Calculated properties

When a (11-20) slab of low-temperature 2H-barium manganese trioxide is calculated with r2SCAN meta-GGA, the surface IP is 4.29 eV.
When a (1 1 0) slab of AlCuSeS [Cc] (Cu termination above Se and Cu, from the bulk band edges) is calculated with HSE06 hybrid DFT, the surface IP is 5.90 eV.
When a (2 1 0) slab of ordered In<sub>0.75</sub>Ga<sub>0.25</sub>P [P-43m] (P termination above InGa, from the bulk band edges) is calculated with r2SCAN meta-GGA, the surface IP is 5.14 eV.
When a (1 0 0) slab of PbSn<sub>4</sub>Se<sub>5</sub> (lead tin selenide) [C2/m] (film thickness 6.1 Å) is calculated with DFT-LDA (remark: doubtful: the cells may differ in a second way, such as a distortion that only some of them made, so their differences needn't come from the stated change), the surface IP is 5.02 eV.
We ran r2SCAN meta-GGA on the (10-11) surface of La6IrO12 [R-3] (ending in O over LaO, from the bulk band edges) and found that its surface IP is 5.05 eV.
We ran HSE06 hybrid DFT on the (010) surface of Rb4Zr6CCl18 [C2/m] (ending in Cl over 2 Cl, from the bulk band edges) and found that its surface IP is 5.05 eV.
We ran r2SCAN+rVV10 on a (0 1 0) slab of Co(C<sub>4</sub>H<sub>6</sub>N<sub>8</sub>)(N<sub>3</sub>)<sub>2</sub> [P-1] (3 N (out of CH<sub>2</sub>N<sub>4</sub>) termination above Co, 2 N, CH<sub>2</sub>N<sub>4</sub> and N, from the bulk band edges) and found that its surface IP is 5.65 eV.
When the (10-10) surface of BaCu2SnS4 [P3121] (ending in S over CuS, from the bulk band edges) is calculated with HSE06 hybrid DFT, the surface IP is 5.14 eV.
When phosphorus on the oxygen site (site 1 of 3) in a sheet of SnI<sub>2</sub>O<sub>6</sub>F<sub>2</sub> (substituted fraction x = 1/18) is calculated with WC (remark: doubtful), the IP is 6.37 eV.
When a (0 0 1) slab of C<sub>6</sub>H<sub>8</sub>Cl<sub>2</sub>O<sub>4</sub>Pb<sub>2</sub> [P2<sub>1</sub>/c] (Cl (out of HOCl) termination above PbH (out of PbHCO), half a layer of H, HCl (out of HOCl), O (out of HOCl), half a layer of H, CO (out of PbHCO), C, C, C, C, PbHCO, 2 H, HOCl, HO (out of HOCl) and 2 H, from the bulk band edges) is calculated with HSE06 hybrid DFT, the surface IP is 7.89 eV.
We ran DFT-LDA on a (11-20) slab of ordered CdS<sub>0.2</sub>Te<sub>0.8</sub> [R3m] (film thickness 9.0 Å) and found that its surface IP is 5.55 eV.
When a (10-14) slab of thallium antimony ditelluride [R-3m] (Te termination above TlSb, from the bulk band edges) is calculated with r2SCAN+rVV10, the surface IP is 4.38 eV.